[DFT-PBEsol] TiNiSi (titanium nickel silicide) [#216]: unit cell volume = 168.2 Å³, number of formula units Z = 4, volume per atom = 14.02 Å³
[DFT (r2SCAN)] TiAg2Al intermetallic [#225]: cell volume (16 atoms) = 262.9 Å³, volume per atom = 16.43 Å³
[DFT (r2SCAN)] LaPt2Zn2 intermetallic [#69]: volume of the unit cell = 388.6 Å³, number of formula units Z = 4, volume per atom = 19.43 Å³
[DFT (LDA)] ordered Ga0.5Al0.5As0.5Sb0.5 [#160]: volume of the conventional unit cell (hexagonal axes) = 300.9 Å³, number of atoms in the cell = 12
[MACE-MPA-0 (machine-learned potential)] BaZn [R-3m]: volume of the conventional unit cell (hexagonal axes, Z = 6) = 488.8 Å³, volume per atom = 40.73 Å³
[MACE-MPA-0 (machine-learned potential)] magnesium hafnate [#99] (remark: doubtful: it relaxed to a cell whose proportions differ from the given one's by over 8%): unit cell volume = 74.08 Å³, number of atoms in the cell = 5
[MEAM (force field)] Fe3Al5 [P4/mmm]: unit cell volume (8 atoms) = 107.6 Å³, volume per atom = 13.45 Å³
[DFT-PBEsol] ZrTiC2 (zirconium titanium carbide) [#123]: conventional cell volume = 45.66 Å³, number of formula units Z = 1
[PET-OMat-S (machine-learned potential)] NiAsTe [#71] (remark: doubtful: it relaxed to a cell whose proportions differ from the given one's by over 8%): volume of the conventional unit cell = 231.1 Å³, number of formula units Z = 4
[DFT (LDA)] wurtzite BAs [P63mc]: volume of the unit cell (4 atoms) = 53.47 Å³
[r2SCAN+U] BaMn3O6 (barium manganese oxide) [#14]: cell volume V (Z = 8) = 1033 Å³
[DFT (r2SCAN)] YRhGa2 intermetallic [#63]: volume of the unit cell (Z = 4) = 289.1 Å³
[EAM (force field)] TiW3 intermetallic [#10]: conventional cell volume = 65.36 Å³, number of atoms in the cell = 4
[DFT-PBEsol] rhombohedral perovskite potassium niobate: unit-cell volume (hexagonal axes, 15 atoms) = 192.5 Å³, volume per atom = 12.83 Å³
[SevenNet-l3i5 (machine-learned potential)] ScIr2Pb intermetallic [#225]: cell volume V (Z = 4) = 288.5 Å³
[DFT-PBEsol] EuMgAl3 [F222]: volume of the unit cell (Z = 4) = 435.1 Å³
[hybrid DFT (HSE06)] MgHf3P4 (magnesium hafnium phosphide) [#221]: volume of the unit cell = 144.4 Å³, number of formula units Z = 1, volume per atom = 18.05 Å³
[SevenNet-l3i5 (machine-learned potential)] ordered Ta0.8Nb0.2Mo [#123]: cell volume V = 169.6 Å³, number of atoms in the cell = 10, volume per atom = 16.96 Å³
[DFT (r2SCAN)] In2HfO5 (indium hafnium oxide) [#14]: cell volume V = 411.8 Å³, number of formula units Z = 4
[DFT (r2SCAN)] GeO2 [C2221]: volume of the unit cell = 390.1 Å³, number of formula units Z = 8, volume per atom = 16.25 Å³
[SevenNet-0 (machine-learned potential)] MgTi2CSn [#123]: unit-cell volume (5 atoms) = 78.94 Å³, volume per atom = 15.79 Å³
[PET-OMAD-S (machine-learned potential)] Mg5Zn intermetallic [#189]: cell volume (Z = 1) = 123.3 Å³
[r2SCAN+rVV10] Lu2Pd2Pb intermetallic [#127]: cell volume V (Z = 2) = 209.4 Å³
[optB88-vdW] Ti2TaNbC4 (titanium tantalum niobium carbide) [#123]: volume of the conventional unit cell = 85.70 Å³, number of formula units Z = 1
[hybrid DFT (HSE06)] Sc2Ti3Ir intermetallic [#166]: unit cell volume (hexagonal axes) = 337.9 Å³, number of formula units Z = 3, volume per atom = 18.77 Å³
[PET-OMAD-S (machine-learned potential)] LaInS2 (lanthanum indium sulfide) [#166]: conventional cell volume (hexagonal axes, 12 atoms) = 325.5 Å³
[DFT (r2SCAN)] HfIrSn intermetallic [#62]: unit cell volume (12 atoms) = 231.8 Å³
[DFT (r2SCAN)] ZnSc3InGa4TiO15 [#4]: unit cell volume (Z = 2) = 543.5 Å³, volume per atom = 10.87 Å³
[DFT (r2SCAN)] MgMnRh2 intermetallic [#166]: volume of the unit cell (hexagonal axes) = 170.5 Å³, number of formula units Z = 3
[hybrid DFT (HSE06)] MgLa2SnO6 (magnesium lanthanum tin oxide) [#148]: unit cell volume (hexagonal axes, 30 atoms) = 385.2 Å³
[r2SCAN+rVV10] Y6Se2S3 [#12]: unit cell volume = 517.0 Å³, number of atoms in the cell = 22
[PET-OMat-S (machine-learned potential)] Au2CdSiS4 [#121]: unit cell volume = 358.5 Å³, number of atoms in the cell = 16, volume per atom = 22.41 Å³